DFT results

When GeSi3 [P3m1] (-1.6% biaxial strain in the (0001) plane) is calculated with WC, the harmonic mean of the directional hole effective masses is 0.212 m0.